Simulation summary

We ran hybrid DFT (HSE06) on the O(N) defect in Y2ScN3 in P-3m1 (on the 1b lattice site at 0, 0, 0.5) (remark: further charges may be stable) and found that its transition level above valence band (+1/0) is 0.99 eV and its transition level below conduction band (+1/0) is 0.00 eV.
We ran r2SCAN with HSE06 band edges on Li on Ca's site in Ca3SeS2 in P-3m1 (site 2d at 1/3 2/3 0.33) (remark: further charges may be stable) and found that its transition level above valence band (0/-1) is 0.62 eV and its transition level below conduction band (0/-1) is 2.48 eV.
We ran DD-RSH-CAM on F on O's site in Ge3O4 in P42/mbc (site 8g at 0.33 0.83 0.25) and found that its transition level above valence band (+1/-1) is 2.58 eV and its transition level below conduction band (+1/-1) is 1.29 eV.
When the V(Br) defect in KInBr3 in P-3 (on the 6g position, fractional coordinates 0.09, 0.39, 0.12) is calculated with DD-RSH-CAM, the transition level above valence band (+1/-1) is 3.31 eV and the transition level below conduction band (+1/-1) is 1.36 eV.
We ran r2SCAN with HSE06 band edges on the V(As) defect in luzonite Ga3AlAs4 in P-43m and found that its transition level above valence band (-1/-3) is 1.37 eV and its transition level below conduction band (-1/-3) is 0.29 eV.
When Sr on Zr's site next to a vacancy of O in monoclinic ZrO2 in P21/c is calculated with PBE0 (remark: at or just beyond a band edge in HSE06), the transition level above valence band (-2/-3) is 5.66 eV and the transition level below conduction band (-2/-3) is 0.31 eV.
When the F(O) defect in rubidium lithium molybdate (RbLiMoO4) in Cc (Wyckoff position 4a (0.24, 0.21, 0.57)) is calculated with hybrid DFT (HSE06), the transition level above valence band (+1/0) is 3.90 eV, the transition level below conduction band (+1/0) is 2.24 eV, the transition level above valence band (0/-1) is 5.57 eV and the transition level below conduction band (0/-1) is 0.57 eV.
We ran r2SCAN+rVV10 with HSE06 band edges on the Zn(Sb) defect in Ba2ZnSb2 in Ibam and found that its transition level above valence band (+2/+1) is 0.12 eV, its transition level below conduction band (+2/+1) is 0.68 eV, its transition level above valence band (+1/0) is 0.46 eV, its transition level below conduction band (+1/0) is 0.34 eV, its transition level above valence band (0/-1) is 0.62 eV and its transition level below conduction band (0/-1) is 0.18 eV.
We ran r2SCAN with HSE06 band edges on the Si(B) defect in silver metaborate (AgBO2) in Cc and found that its transition level above valence band (+1/0) is 0.74 eV, its transition level below conduction band (+1/0) is 2.04 eV, its transition level above valence band (0/-1) is 1.19 eV and its transition level below conduction band (0/-1) is 1.58 eV.
We ran r2SCAN with HSE06 band edges on N on O's site in Li2GeO3 in Cmc21 (site 4a at 0 0.37 0.86) (remark: further charges may be stable) and found that its transition level above valence band (0/-1) is 2.44 eV and its transition level below conduction band (0/-1) is 3.23 eV.
We ran r2SCAN with HSE06 band edges on the B(C) defect in ScAlCO in P63mc and found that its transition level above valence band (0/-1) is 0.83 eV and its transition level below conduction band (0/-1) is 1.34 eV.
We ran hybrid DFT (HSE06) on the H(i) defect in Ba4Hf3O10 in I4/mmm and found that its transition level above valence band (+1/-1) is 3.33 eV and its transition level below conduction band (+1/-1) is 1.85 eV.
We ran r2SCAN+rVV10 with HSE06 band edges on N on Se's site in Ba2HfSe2S2 in I4/mmm (remark: further charges may be stable) and found that its transition level above valence band (0/-1) is 0.56 eV and its transition level below conduction band (0/-1) is 0.84 eV.
We ran r2SCAN+rVV10 with HSE06 band edges on the H(i) defect in Sm3Au3Bi4 in I-43d (remark: 4f levels left out) and found that its transition level above valence band (+1/0) is 0.68 eV and its transition level below conduction band (+1/0) is 0.09 eV.
We ran hybrid DFT (HSE06) on the V(Mg) defect in MgZnSeS in P3m1 and found that its transition level above valence band (-1/-2) is 1.55 eV and its transition level below conduction band (-1/-2) is 1.31 eV.
We ran r2SCAN+rVV10 with HSE06 band edges on Na on Dy's site in NaDySe2 in R-3m (remark: further charges may be stable; 4f levels left out) and found that its transition level above valence band (-1/-2) is 0.62 eV and its transition level below conduction band (-1/-2) is 1.99 eV.
We ran DD-RSH-CAM on the As(S) defect in CdGaAsS in R3m (remark: further charges may be stable) and found that its transition level above valence band (0/-1) is 0.40 eV and its transition level below conduction band (0/-1) is 1.23 eV.
When interstitial H in La2CuGaSe5 in Cmc21 is calculated with r2SCAN+rVV10 with HSE06 band edges, the transition level above valence band (+1/-1) is 1.16 eV and the transition level below conduction band (+1/-1) is 0.25 eV.
We ran hybrid DFT (HSE06) on the Hf(La) defect in rock-salt lanthanum phosphide in Fm-3m and found that its transition level above valence band (+1/0) is 0.13 eV and its transition level below conduction band (+1/0) is 0.00 eV.
We ran r2SCAN with HSE06 band edges on the V(O) defect in calcite-type indium borate and found that its transition level above valence band (+2/0) is 2.77 eV and its transition level below conduction band (+2/0) is 1.94 eV.
When interstitial H in ZrMo2O8 in C2/m is calculated with hybrid DFT (HSE06) (remark: further charges may be stable), the transition level above valence band (+1/0) is 3.60 eV, the transition level below conduction band (+1/0) is 0.83 eV, the transition level above valence band (0/-1) is 4.16 eV and the transition level below conduction band (0/-1) is 0.27 eV.
We ran r2SCAN+rVV10 with HSE06 band edges on the Ba(i) defect in BaThBr6 in Pmma (remark: further charges may be stable) and found that its transition level above valence band (+2/+1) is 3.03 eV and its transition level below conduction band (+2/+1) is 0.97 eV.
When P on Si's site in Cu2ZnSiTe3S in Cm is calculated with r2SCAN with HSE06 band edges, the transition level above valence band (+1/0) is 0.49 eV, the transition level below conduction band (+1/0) is 0.61 eV, the transition level above valence band (0/-1) is 0.75 eV and the transition level below conduction band (0/-1) is 0.35 eV.
We ran DD-RSH-CAM on the V(Se) defect in Al4C2SeS in I-4 (remark: further charges may be stable) and found that its transition level above valence band (+2/+1) is 1.52 eV, its transition level below conduction band (+2/+1) is 1.10 eV, its transition level above valence band (+1/0) is 1.74 eV and its transition level below conduction band (+1/0) is 0.88 eV.
We ran DD-RSH-CAM on the Si(Ga) defect in zinc thiogallate (ZnGa2S4) in P-42m (remark: further charges may be stable) and found that its transition level above valence band (+1/-1) is 3.63 eV and its transition level below conduction band (+1/-1) is 0.12 eV.
When the N(O) defect in triclinic samarium borate (Wyckoff 2i, at 0.38 0.83 0.8 in direct coordinates) is calculated with hybrid DFT (HSE06) (remark: 4f levels left out), the transition level above valence band (+1/0) is 0.88 eV, the transition level below conduction band (+1/0) is 6.08 eV, the transition level above valence band (0/-1) is 2.35 eV and the transition level below conduction band (0/-1) is 4.62 eV.
When C on Al's site next to Ge on Al's site in alpha-Al2O3 in R-3c is calculated with DFT (r2SCAN) (remark: C_Al–Ge_Al(-3) has rearranged away from the named sites; the host may rearrange around C_Al–Ge_Al(-3); C_Al–Ge_Al(-4) can rearrange into a lower defect; C_Al–Ge_Al(-4) has rearranged away from the named sites; the host may rearrange around C_Al–Ge_Al(-4); C_Al–Ge_Al(-4) may not be converged), the transition level above valence band (-3/-4) is 5.96 eV.
We ran hybrid DFT (HSE06) on the Ti(Mg) defect in BaMg3TiN4 in Cm (Wyckoff position 2a (0.65, 0, 0.83)) and found that its transition level above valence band (+2/+1) is 2.60 eV and its transition level below conduction band (+2/+1) is 0.73 eV.
When Si on Ga's site in Ga4SnSb2Se in I-42m is calculated with r2SCAN+rVV10 with HSE06 band edges (remark: further charges may be stable), the transition level above valence band (+1/0) is 0.67 eV and the transition level below conduction band (+1/0) is 0.00 eV.
When the Ta(Lu) defect in M'-lutetium tantalate in P2/c is calculated with r2SCAN with HSE06 band edges, the transition level above valence band (-1/-2) is 5.13 eV, the transition level below conduction band (-1/-2) is 0.62 eV, the transition level above valence band (-2/-3) is 5.55 eV and the transition level below conduction band (-2/-3) is 0.20 eV.
We ran DFT (r2SCAN) on Be on B's site next to interstitial H in cubic BAs in F-43m and found that its transition level above valence band (0/-2) is 1.21 eV.
When the Cl(O) defect in Mg3ZnO4 in Cmmm (4h position, fractional coordinates 0.25, 0, 0.5) is calculated with hybrid DFT (HSE06), the transition level above valence band (+1/0) is 5.26 eV and the transition level below conduction band (+1/0) is 0.03 eV.